Calculated properties

Task: estimate the HSE06 result for CuCoHf2 (Fm-3m, No. 225).
Answer: volume of the conventional unit cell 258.4 Å³ and number of atoms in the cell 16

Q: What does r2SCAN give for LaHS (P-6m2, No. 187)?
A: The unit cell volume is 55.20 Å³ and the number of formula units Z is 1.

Q: What does vdW-DF3-opt1 give for TeBiI (P3m1)?
A: The unit cell volume (Z = 1) is 112.0 Å³ and the volume per atom is 37.33 Å³.

Q: What does r2SCAN give for CoKSe2 (R3m, No. 160)?
A: The unit-cell volume (hexagonal axes, Z = 3) is 255.1 Å³.

Task: estimate the r2SCAN result for PdPb2Cl6 (C2/m, No. 12).
Answer: cell volume (Z = 2) 499.1 Å³

Task: estimate the r2SCAN result for Mg2Au4ZnGe (R-3m).
Answer: cell volume V (hexagonal axes, Z = 3) 410.9 Å³

Task: estimate the LDA result for ZnSnBi2 (R3m).
Answer: cell volume (hexagonal axes) 391.1 Å³ and number of formula units Z 3

Q: What does r2SCAN give for MnBeSi (Imm2)?
A: The volume of the unit cell (6 atoms) is 61.74 Å³ and the volume per atom is 10.29 Å³.

Q: What does HSE06 give for Na2Li4PSb (Pmm2)?
A: The unit cell volume is 163.6 Å³, the number of formula units Z is 1 and the volume per atom is 20.45 Å³.

Task: estimate the SCAN result for Hf2MgC (R3m, No. 160).
Answer: unit cell volume (hexagonal axes) 214.4 Å³ and number of atoms in the cell 12

Q: What does r2SCAN+D4 give for NH4PCl4 (P-1, No. 2)?
A: The cell volume V (20 atoms) is 384.8 Å³.

Q: What does PBE give for indium niobate (InNbO4) (P2/c, No. 13)?
A: The conventional cell volume is 149.5 Å³ and the number of atoms in the cell is 12.